RuIr₂Co₉ (#187) was studied in MACE-MPA-0 (machine-learned potential), where its second-order elastic constant C44 equals 88.33 GPa and its Poisson's ratio ν_H in the Hill approximation equals 0.288.

Ti3W3Ge2Si (P-62m) was studied in HISS, where its Θ_D (elastic) equals 414.0 K.

β-Ta₂N(10-10) on top of SiC(110) [F-43m] was studied in r2SCAN+rVV10 with HSE06 band edges (remark: this method failed a lab check: a barrier's change between two metals on one substrate), where its Schottky barrier to the conduction band equals 0.88 eV and its Schottky barrier to the valence band equals 1.34 eV.

Ba₂In₃Sn (#8) was studied in r2SCAN meta-GGA, where its n(Ba 5p) per atom summed over filled states equals 6.0, its occupied Ba 5p band center relative to the Fermi level equals -14.14 eV, its n(In 5s) per atom summed over filled states equals 1.3, its occupied In 5s band center relative to the Fermi level equals -5.45 eV, its n(In 5p) per atom summed over filled states equals 2.4 and its occupied In 5p band center relative to the Fermi level equals -2.33 eV.

Ba₂MgS₂Cl₂ (#139) was studied in SevenNet-0 (machine-learned potential), where its second-order elastic constant C44 equals 4.21 GPa, its maximum zone-centre vibrational frequency of the computational cell equals 304.5 cm-1, its Poisson's ratio ν_H in the Hill approximation equals 0.369, its v_L (polycrystal) equals 3.718 km s⁻¹, its transverse wave speed c_T in a polycrystalline solid equals 1.694 km s⁻¹ and its Θ_D (elastic) equals 184.9 K.

Within r2SCAN meta-GGA, ordered Zr₀.₅Ti₀.₅Mn (#123) is found to have an ω_p of 5.34 eV, a root mean square (RMS) electron velocity on the Fermi surface of 4.03 ×10⁵ m/s, a product of electrical resistivity ρ and carrier mean free path λ of 7.58 ×10⁻¹⁶ Ω m², a minimum plasma frequency of 5.19 eV, a highest plasma frequency ω_p in any direction of 5.41 eV and a ρλ along the most favorable axis of 7.18 ×10⁻¹⁶ Ω m².

Within r2SCAN meta-GGA, the (111) surface of Y2Ir5B4 (Fmmm) (ending in Ir over Y) is found to have a work function Φ of 4.14 eV.

HfNbNiSi₂ (#12) was studied in MACE-MPA-0 (machine-learned potential) (remark: without LO-TO splitting), where its highest-frequency Γ mode without LO–TO splitting equals 448 cm-1.

YbBi₂O₄I (#123) (for T = 600 K) was studied in r2SCAN meta-GGA, where its frequency ω at which the normalized cumulative κ_L of 100 nm grains reaches 50% equals 72 cm-1 and its frequency ω at which the normalized cumulative κ_L of 100 nm grains reaches 90% equals 319 cm-1.

Sm3Tb(PO4)4 (Cm) was studied in r2SCAN shifted to the HSE06 gap, where its static index of refraction (electronic only) equals 1.74, its ε_∞ equals 3.01, its real part of the complex refractive index at 589 nm equals 1.75, its double refraction at long wavelengths equals 0.081, its Δn(589 nm) equals 0.084 and its constringence equals 70.

Within r2SCAN with HSE06 band edges, O substituting for As in MgCuAs (#129) (optimal growth conditions for forming the defect) is found to have a formation energy at the VBM for charge state -1 of 2.34 eV.

glassy SiCN:H (13 at.% Si, 63 at.% C, 6 at.% N and 18 at.% H, ρ = 2.643 g/cm³) was studied in r2SCAN+rVV10 (remark: a learned potential made the glass; the glass is under strong stress), where its minimum thermal conductivity κ_min at 300 K from the Cahill model equals 1.9 W/m·K, its Cahill minimum lattice thermal conductivity κ_min at high temperature equals 3.5 W/m·K, its longitudinal speed of sound equals 11.5 km s⁻¹ and its shear wave velocity equals 6.55 km s⁻¹.

Within r2SCAN meta-GGA, LiTiO(PO4) (P-1) is found to have an average Bader charge of Li of 0.92 e, an average Bader charge of Ti of 2.39 e, an average Bader charge of P of 3.89 e and an average Bader charge of O of -1.44 e.

SrCr(AsO₄)₂ (#12) was studied in r2SCAN+U, where its rigidity modulus equals 47.4 GPa, its elastic modulus (E) equals 116 GPa, its Poisson's coefficient ν equals 0.22, its ρ equals 4.36 g cm⁻³, its bulk modulus (K) equals 61.2 GPa and its universal anisotropic index equals 0.78.

Mg3ZnTe4 (P-43m) (+4.5% biaxial strain in the (111) plane) was studied in AM05, where its static ε_r equals 9.5.

Within r2SCAN meta-GGA, LaMg9Al3 (C2/m) is found to have a La-5d N(E_F) per eV per La atom of 0.82, a La-4f N(E_F) per eV per La atom of 0.13 and an Al-3p N(E_F) per eV per Al atom of 0.33.

BaCu₂As₂ (#129) (+1.2% shear deformation between [001] and [100]) was studied in r2SCAN meta-GGA, where its min. optical phonon freq. at Γ (imag. as negative) equals 56.98 cm-1.

Within r2SCAN+rVV10, HfZrSe₃Te (#156) (under biaxial strain of +1% in the (0001) plane) is found to have an ε_zz (z normal to the (0001) plane) of -0.477 %.

Interstitial Cu in CuSCN (P63mc) was studied in r2SCAN with HSE06 band edges, where its number of unpaired electrons per defect of charge +1 equals 0.00, its number of unpaired electrons per defect of charge -1 equals 0.00, its number of unpaired electrons per defect of charge -2 equals 1 and its number of unpaired electrons per defect of charge -3 equals 0.00.

Within r2SCAN meta-GGA, Sc2SnS (R3m) is found to have a rigidity modulus of 49.1 GPa, an elastic modulus (E) of 124 GPa, a Poisson's coefficient ν of 0.26, a ρ of 4.82 g cm⁻³, a bulk modulus (K) of 85.3 GPa and a universal anisotropic index of 0.26.

Within r2SCAN+rVV10, PbY₂I₂ (#166) is found to have a basal-plane hole effective mass of 0.52 m_0 and a m*_h,∥c of 7.4 m_0.

CoSCl (#12) was studied in r2SCAN+rVV10, where its avg. Bader vol. (Co) equals 9.1 Å³, its avg. Bader vol. (S) equals 21.4 Å³ and its avg. Bader vol. (Cl) equals 22.0 Å³.

Ta4Nb3Ni6 (R-3m) was studied in r2SCAN meta-GGA, where its main component V_zz of the EFG tensor at Ni equals 0.83 ×10²¹ V/m², its EFG asymmetry parameter η at the Ni site equals 0.48, its unsigned quadrupole coupling constant (QCC) of Ni equals 3.23 MHz and its Ni NQR frequency ν_NQR (highest line) equals 1.68 MHz.

D019 Fe₃Ga (#194) (uniaxially strained by +1.6% along [0001], zero transverse strain) was studied in HSE06 hybrid DFT (remark: doubtful; without LO-TO splitting), where its highest-frequency Γ mode without LO–TO splitting equals 283 cm-1.